First-principles data

When Pd2ScLu (Immm) is calculated with PET-OMAD-S (machine-learned potential), the conventional cell volume (Z = 2) is 148.3 Å³.

We ran PET-MAD-S 1.6 (machine-learned potential) on MgGeN2 (P3m1) and found that its conventional cell volume is 47.83 Å³ and its number of atoms in the cell is 4.